With the RPA on two polymorphs (on r2SCAN's orbitals), we obtain for orthorhombic ordered Ge0.5Si0.5O2 (Cmmm, no. 65) a random-phase approximation (RPA) energy referenced to the alternative crystal structure of 14 meV atom⁻¹.